First-principles data

| compound | symmetry | theory | result |
|---|---|---|---|
| SrMg2N2 | P-3m1 | DFT (PBE) | cell volume 73.38 Å³; number of formula units Z 1 |
| palladium diselenide | Pa-3 | SevenNet-0 (machine-learned potential) | cell volume (12 atoms) 243.2 Å³; volume per atom 20.27 Å³ |
| Cd2AsI | R3m | PET-OMat-S+D3(BJ) (machine-learned potential) | cell volume (hexagonal axes, 12 atoms) 396.5 Å³ |
| CrTaTe4 | P2/m | DFT-LDA | cell volume (6 atoms) 149.4 Å³ |
| Y4TeSe3 | P63/mmc | DFT (r2SCAN) | cell volume 403.0 Å³; number of formula units Z 2 |
| zirconyl carbonate | Pbca | r²SCAN+rVV10 | cell volume 508.8 Å³; number of atoms in the cell 48; volume per atom 10.60 Å³ |
| LaCuSi | P-6m2 | DFT (PBEsol) | cell volume (3 atoms) 61.94 Å³ |
| hexagonal Pd2Ge | P-62m | PET-OMat-S (machine-learned potential) | cell volume (Z = 3) 138.7 Å³ |